Computed values

We ran r2SCAN meta-GGA on Ti4NiInN2 (space group P-6m2) and found that its partial DOS of Ti 3d states at EF per eV and Ti atom is 0.88, its partial DOS of Ni 3d states at EF per eV and Ni atom is 0.51, its partial DOS of In 5s states at EF per eV and In atom is 0.013, its partial DOS of In 5p states at EF per eV and In atom is 0.085 and its partial DOS of N 2p states at EF per eV and N atom is 0.076.
We ran r2SCAN meta-GGA on HfCuGa (space group P63mc) and found that its partial DOS of Hf 5d states at EF per eV and Hf atom is 0.36, its partial DOS of Cu 3d states at EF per eV and Cu atom is 0.075, its partial DOS of Ga 4s states at EF per eV and Ga atom is 0.002 and its partial DOS of Ga 4p states at EF per eV and Ga atom is 0.11.
We ran r2SCAN meta-GGA on Y2Fe2Rh2IrB4 (space group Fmmm, No. 69) and found that its partial DOS of Y 4d states at EF per eV and Y atom is 0.55, its partial DOS of Fe 3d states at EF per eV and Fe atom is 0.46, its partial DOS of Rh 4d states at EF per eV and Rh atom is 0.22, its partial DOS of Ir 5d states at EF per eV and Ir atom is 0.37 and its partial DOS of B 2p states at EF per eV and B atom is 0.18.
We ran r2SCAN meta-GGA on La3Ni7Ga4 (space group C2/m, No. 12) and found that its partial DOS of La 5d states at EF per eV and La atom is 0.43, its partial DOS of La 4f states at EF per eV and La atom is 0.075, its partial DOS of Ni 3d states at EF per eV and Ni atom is 0.47, its partial DOS of Ga 4s states at EF per eV and Ga atom is 0.037 and its partial DOS of Ga 4p states at EF per eV and Ga atom is 0.43.
When eta2-CuAl (space group C2/m, No. 12) is calculated with r2SCAN meta-GGA, the partial DOS of Cu 3d states at EF per eV and Cu atom is 0.059 and the partial DOS of Al 3p states at EF per eV and Al atom is 0.22.
When BaSr2BiO6 (space group P21/c) is calculated with r2SCAN meta-GGA, the partial DOS of Ba 5d states at EF per eV and Ba atom is 0.025, the partial DOS of Sr 4d states at EF per eV and Sr atom is 0.021, the partial DOS of Bi 6s states at EF per eV and Bi atom is 0.002, the partial DOS of Bi 6p states at EF per eV and Bi atom is 0.002 and the partial DOS of O 2p states at EF per eV and O atom is 0.43.
We ran r2SCAN meta-GGA on MgAg6Ga8 (space group R-3, No. 148) and found that its partial DOS of Ag 4d states at EF per eV and Ag atom is 0.048, its partial DOS of Ga 4s states at EF per eV and Ga atom is 0.096 and its partial DOS of Ga 4p states at EF per eV and Ga atom is 0.30.
When Y2Co17C (space group C2/m, No. 12) is calculated with r2SCAN meta-GGA, the partial DOS of Y 4d states at EF per eV and Y atom is 0.43, the partial DOS of Co 3d states at EF per eV and Co atom is 0.75 and the partial DOS of C 2p states at EF per eV and C atom is 0.33.
When Pd6Au2Si (space group Amm2, No. 38) is calculated with r2SCAN meta-GGA, the partial DOS of Pd 4d states at EF per eV and Pd atom is 0.32, the partial DOS of Au 5d states at EF per eV and Au atom is 0.12 and the partial DOS of Si 3p states at EF per eV and Si atom is 0.24.
We ran r2SCAN meta-GGA on Pt3Cu3In2 (space group Pmmm, No. 47) and found that its partial DOS of Pt 5d states at EF per eV and Pt atom is 0.20, its partial DOS of Cu 3d states at EF per eV and Cu atom is 0.11, its partial DOS of In 5s states at EF per eV and In atom is 0.042 and its partial DOS of In 5p states at EF per eV and In atom is 0.29.
We ran r2SCAN meta-GGA on Y4N3S (space group P63/mmc) and found that its partial DOS of Y 4d states at EF per eV and Y atom is 0.27, its partial DOS of N 2p states at EF per eV and N atom is 0.037 and its partial DOS of S 3p states at EF per eV and S atom is 0.022.
We ran r2SCAN+rVV10 on MgIn6Bi2 (space group C2/c, No. 15) and found that its partial DOS of In 5s states at EF per eV and In atom is 0.11, its partial DOS of In 5p states at EF per eV and In atom is 0.31, its partial DOS of Bi 6s states at EF per eV and Bi atom is 0.043 and its partial DOS of Bi 6p states at EF per eV and Bi atom is 0.44.
We ran r2SCAN meta-GGA on V2Rh3Ir3 (space group Pm, No. 6) and found that its partial DOS of V 3d states at EF per eV and V atom is 0.34, its partial DOS of Rh 4d states at EF per eV and Rh atom is 0.40 and its partial DOS of Ir 5d states at EF per eV and Ir atom is 0.40.
We ran r2SCAN meta-GGA on RhPtGa2 (space group P4/mmm, No. 123) and found that its partial DOS of Rh 4d states at EF per eV and Rh atom is 0.40, its partial DOS of Pt 5d states at EF per eV and Pt atom is 0.19, its partial DOS of Ga 4s states at EF per eV and Ga atom is 0.12 and its partial DOS of Ga 4p states at EF per eV and Ga atom is 0.15.
When Y2Pd5Au5 (space group C2/m) is calculated with r2SCAN meta-GGA, the partial DOS of Y 4d states at EF per eV and Y atom is 0.32, the partial DOS of Pd 4d states at EF per eV and Pd atom is 0.18 and the partial DOS of Au 5d states at EF per eV and Au atom is 0.061.
When MnFeB (space group Pnma) is calculated with r2SCAN meta-GGA, the partial DOS of Mn 3d states at EF per eV and Mn atom is 0.41, the partial DOS of Fe 3d states at EF per eV and Fe atom is 0.46 and the partial DOS of B 2p states at EF per eV and B atom is 0.13.
When AuSn (space group Fm-3m, No. 225) is calculated with r2SCAN meta-GGA, the partial DOS of Au 5d states at EF per eV and Au atom is 0.088, the partial DOS of Sn 5s states at EF per eV and Sn atom is 0.069 and the partial DOS of Sn 5p states at EF per eV and Sn atom is 0.60.
We ran r2SCAN meta-GGA on LiRuIn2 (space group Fm-3m, No. 225) and found that its partial DOS of Ru 4d states at EF per eV and Ru atom is 1.11, its partial DOS of In 5s states at EF per eV and In atom is 0.034 and its partial DOS of In 5p states at EF per eV and In atom is 0.33.
We ran r2SCAN meta-GGA on WMo6 (space group I4/mmm, No. 139) and found that its partial DOS of W 5d states at EF per eV and W atom is 0.43 and its partial DOS of Mo 4d states at EF per eV and Mo atom is 0.50.
When RhPtZn (space group Pm) is calculated with r2SCAN meta-GGA, the partial DOS of Rh 4d states at EF per eV and Rh atom is 1.04, the partial DOS of Pt 5d states at EF per eV and Pt atom is 0.49 and the partial DOS of Zn 3d states at EF per eV and Zn atom is 0.014.
We ran r2SCAN meta-GGA on Ba2RhAu (space group Amm2, No. 38) and found that its partial DOS of Ba 5d states at EF per eV and Ba atom is 0.15, its partial DOS of Rh 4d states at EF per eV and Rh atom is 0.27 and its partial DOS of Au 5d states at EF per eV and Au atom is 0.032.
We ran r2SCAN meta-GGA on W2RhB2 (space group Immm, No. 71) and found that its partial DOS of W 5d states at EF per eV and W atom is 0.47, its partial DOS of Rh 4d states at EF per eV and Rh atom is 0.49 and its partial DOS of B 2p states at EF per eV and B atom is 0.072.
We ran r2SCAN meta-GGA on Ti5TaRh4 (space group P4/mmm, No. 123) and found that its partial DOS of Ti 3d states at EF per eV and Ti atom is 1.01, its partial DOS of Ta 5d states at EF per eV and Ta atom is 0.84 and its partial DOS of Rh 4d states at EF per eV and Rh atom is 0.57.
We ran r2SCAN+rVV10 on SnSbTe3 (space group P21/m) and found that its partial DOS of Sn 5s states at EF per eV and Sn atom is 0.36, its partial DOS of Sn 5p states at EF per eV and Sn atom is 0.087, its partial DOS of Sb 5s states at EF per eV and Sb atom is 0.11, its partial DOS of Sb 5p states at EF per eV and Sb atom is 0.12, its partial DOS of Te 5s states at EF per eV and Te atom is 0.009 and its partial DOS of Te 5p states at EF per eV and Te atom is 0.52.
We ran r2SCAN meta-GGA on Zr6InSb2 (space group P-62m, No. 189) and found that its partial DOS of Zr 4d states at EF per eV and Zr atom is 0.43, its partial DOS of In 5s states at EF per eV and In atom is 0.009, its partial DOS of In 5p states at EF per eV and In atom is 0.051, its partial DOS of Sb 5s states at EF per eV and Sb atom is 0.002 and its partial DOS of Sb 5p states at EF per eV and Sb atom is 0.056.
We ran r2SCAN meta-GGA on CsTi5Se8 (space group C2/m, No. 12) and found that its partial DOS of Ti 3d states at EF per eV and Ti atom is 0.97 and its partial DOS of Se 4p states at EF per eV and Se atom is 0.064.
When ZrTi2Pd3 (space group P4/mmm, No. 123) is calculated with r2SCAN meta-GGA, the partial DOS of Zr 4d states at EF per eV and Zr atom is 0.99, the partial DOS of Ti 3d states at EF per eV and Ti atom is 1.27 and the partial DOS of Pd 4d states at EF per eV and Pd atom is 0.29.
When Cu3Cr4O12 (space group Im-3) is calculated with r2SCAN+U, the partial DOS of Cu 3d states at EF per eV and Cu atom is 0.018, the partial DOS of Cr 3d states at EF per eV and Cr atom is 0.46 and the partial DOS of O 2p states at EF per eV and O atom is 0.18.
When Mg3Ir (space group P6_3/mmc, No. 194) is calculated with r2SCAN meta-GGA, the partial DOS of Ir 5d states at EF per eV and Ir atom is 0.30.
We ran r2SCAN meta-GGA on Sr3RuO6 (space group P2_1/c, No. 14) and found that its partial DOS of Sr 4d states at EF per eV and Sr atom is 0.056, its partial DOS of Ru 4d states at EF per eV and Ru atom is 1.40 and its partial DOS of O 2p states at EF per eV and O atom is 0.32.
We ran r2SCAN meta-GGA on Mg2AgAu (space group Fm-3m) and found that its partial DOS of Ag 4d states at EF per eV and Ag atom is 0.025 and its partial DOS of Au 5d states at EF per eV and Au atom is 0.040.
When Ca2Os3B5 (space group C2, No. 5) is calculated with r2SCAN meta-GGA, the partial DOS of Ca 3d states at EF per eV and Ca atom is 0.30, the partial DOS of Os 5d states at EF per eV and Os atom is 0.47 and the partial DOS of B 2p states at EF per eV and B atom is 0.16.